{"compound": "MnCr3Pt12", "space_group": "Im-3m, cubic", "method": "MACE-MPA-0 (machine-learned potential)", "conventional cell volume (32 atoms) [Å³]": 483.1}
{"compound": "WN2", "space_group": "P6422, hexagonal", "method": "optB88-vdW", "conventional cell volume (Z = 3) [Å³]": 190.9, "volume per atom [Å³]": 21.22}
{"compound": "CuPt-ordered InGaSb2", "space_group": "R3m, rhombohedral", "method": "PBE+D3(BJ)", "conventional cell volume (hexagonal axes) [Å³]": 386.6, "number of atoms in the cell": 12}
{"compound": "WMoSi4", "space_group": "P2", "method": "SevenNet-0 (machine-learned potential)", "conventional cell volume [Å³]": 244.8, "number of formula units Z": 3}
{"compound": "KLuS2", "space_group": "R-3m, rhombohedral", "method": "vdW-DF", "conventional cell volume (hexagonal axes, Z = 3) [Å³]": 311.5}
{"compound": "Na4Ag", "space_group": "I41/a, tetragonal", "method": "DFT (r2SCAN)", "conventional cell volume [Å³]": 644.4, "number of formula units Z": 4, "volume per atom [Å³]": 32.22}
{"compound": "Mg2Rh3Ga", "space_group": "P-3m1", "method": "DFT (r2SCAN)", "conventional cell volume (Z = 1) [Å³]": 84.84}
{"compound": "SnMoPtSe6", "space_group": "Cm, monoclinic", "method": "r2SCAN+rVV10", "conventional cell volume [Å³]": 421.2, "number of formula units Z": 2}
{"compound": "HfTiO4", "space_group": "P-4m2, tetragonal", "method": "MACE-MPA-0 (machine-learned potential)", "conventional cell volume (6 atoms) [Å³]": 64.26, "volume per atom [Å³]": 10.71}
{"compound": "TiMo", "space_group": "Imma", "method": "r2SCAN+SOC", "conventional cell volume [Å³]": 127.7, "number of atoms in the cell": 8}
{"compound": "In2Al3As5", "space_group": "R3m, rhombohedral", "method": "GFN1-xTB (tight binding)", "conventional cell volume (hexagonal axes, 30 atoms) [Å³]": 708.9, "volume per atom [Å³]": 23.63}
{"compound": "zinc blende SnC", "method": "SevenNet-l3i5+D3(BJ) (machine-learned potential)", "conventional cell volume (8 atoms) [Å³]": 129.0, "volume per atom [Å³]": 16.12}
{"compound": "TiCoPtAl", "space_group": "I-4m2, tetragonal", "method": "MACE-MPA-0 (machine-learned potential)", "conventional cell volume [Å³]": 110.9, "number of atoms in the cell": 8, "volume per atom [Å³]": 13.86}
{"compound": "Mg3RuPd2Ge3", "space_group": "P-62m, hexagonal", "method": "DFT-PBEsol", "conventional cell volume [Å³]": 142.8, "number of formula units Z": 1, "volume per atom [Å³]": 15.87}
{"compound": "fluorite PaO2", "method": "DFT-PBEsol", "conventional cell volume (12 atoms) [Å³]": 156.8}
{"compound": "CuCr2S4", "space_group": "P2/m, monoclinic", "method": "DFT-PBE", "conventional cell volume [Å³]": 116.3, "number of formula units Z": 1, "volume per atom [Å³]": 16.62}
{"compound": "MgHg3Sn2Se8", "space_group": "C2, monoclinic", "method": "PET-OMAD-S+D3(BJ) (machine-learned potential)", "conventional cell volume [Å³]": 727.7, "number of formula units Z": 2}
{"compound": "C4H18B2P2", "space_group": "P21/c, monoclinic", "method": "r2SCAN+rVV10", "conventional cell volume (52 atoms) [Å³]": 474.8}
{"compound": "Na4AuI2Cl", "space_group": "P2/m, monoclinic", "method": "DFT (r2SCAN)", "conventional cell volume (8 atoms) [Å³]": 231.7}
{"compound": "La2AlSi2", "space_group": "Immm, orthorhombic", "method": "DFT (LDA)", "conventional cell volume [Å³]": 224.7, "number of atoms in the cell": 10}
{"compound": "ZnSnTeO6", "space_group": "P312, trigonal", "method": "hybrid DFT (HSE06)", "conventional cell volume (9 atoms) [Å³]": 105.8}
{"compound": "CsCdAlP2", "space_group": "C2/m", "method": "DFT (r2SCAN)", "conventional cell volume (Z = 4) [Å³]": 568.6}
{"compound": "pseudowollastonite-type BaGeO3", "space_group": "C2/c", "method": "DFT (r2SCAN)", "conventional cell volume (60 atoms) [Å³]": 1098}
{"compound": "Heusler YPd2Pb", "method": "DFT (r2SCAN)", "conventional cell volume (16 atoms) [Å³]": 320.3}
{"compound": "orthorhombic tridymite (SiO2)", "space_group": "C2221, orthorhombic", "method": "PET-OMAD-S+D3(BJ) (machine-learned potential)", "conventional cell volume (24 atoms) [Å³]": 344.9}
{"compound": "Fe3Co2", "space_group": "R-3m, rhombohedral", "method": "DFT (r2SCAN)", "conventional cell volume (hexagonal axes, 15 atoms) [Å³]": 171.9, "volume per atom [Å³]": 11.46}
{"compound": "LaNi2NO5", "space_group": "P-1, triclinic", "method": "r2SCAN+U", "conventional cell volume [Å³]": 903.6, "number of atoms in the cell": 72, "volume per atom [Å³]": 12.55}
{"compound": "NbCu3", "space_group": "P63/mmc, hexagonal", "method": "DFT (r2SCAN)", "conventional cell volume (8 atoms) [Å³]": 106.3}
{"compound": "Ti4PdZn", "space_group": "P4/mmm, tetragonal", "method": "PET-OMat-S (machine-learned potential)", "conventional cell volume [Å³]": 97.61, "number of formula units Z": 1, "volume per atom [Å³]": 16.27}
{"compound": "BaBe2CdB2O6F2", "space_group": "P-3", "method": "PET-OMat-S (machine-learned potential)", "conventional cell volume [Å³]": 157.9, "number of atoms in the cell": 14}
{"compound": "CaCu2Ga3", "space_group": "P6/mmm, hexagonal", "method": "DFT (r2SCAN)", "conventional cell volume [Å³]": 99.24, "number of atoms in the cell": 6}
{"compound": "MoPtSe4", "space_group": "Cmmm, orthorhombic", "method": "SevenNet-l3i5 (machine-learned potential)", "conventional cell volume [Å³]": 273.6, "number of formula units Z": 2, "volume per atom [Å³]": 22.80}